crystal & space group & method & width of hyperbolic range [eV] & mean interband ε2 from 800 to 2500 nm \\
\hline
intermetallic Mg$_{2}$NiGa & P6$_{3}$/mmc & DFT (r2SCAN) & 0.49 & 22 \\